DFT-r2SCAN gives Mg2ZrPt3 in No. 164 a density of states at the Fermi energy including spin-orbit interaction of 0.46 per eV per atom and a spin-orbit-corrected cohesive energy E_coh of 5.01 eV/atom. DFT-r2SCAN predicts that Mn2WAl in No. 225 has a density of states at the Fermi energy including spin-orbit interaction of 0.39 per eV per atom and a spin-orbit-corrected cohesive energy E_coh of 4.48 eV/atom. DFT-r2SCAN predicts that V3W3Mo2 in No. 71 has a density of states at the Fermi energy including spin-orbit interaction of 0.49 per eV per atom. DFT-r2SCAN predicts that Th2Ni2Te in No. 12 has a density of states at the Fermi energy including spin-orbit interaction of 0.30 per eV per atom. DFT-r2SCAN gives dimagnesium plumbide (Mg2Pb) in No. 62 a density of states at the Fermi energy including spin-orbit interaction of 0.23 per eV per atom. DFT-r2SCAN gives CaIrZnGe2 in I-4m2 a density of states at the Fermi energy including spin-orbit interaction of 0.49 per eV per atom. r2SCAN+rVV10 predicts that MgMn2Te4 in No. 227 has a density of states at the Fermi energy including spin-orbit interaction of 0.41 per eV per atom. DFT-r2SCAN predicts that Sr2Rh4PdSn3 in No. 115 has a density of states at the Fermi energy including spin-orbit interaction of 0.40 per eV per atom.